DFT results

CeU3B3C5 [Pmm2] was studied in MS-B86bl (remark: doubtful: it includes the strain energy of another functional's geometry), where its energy of mixing from U4B3C5 and Ce4B3C5 in the Pmm2 structure equals 15.35 meV/atom.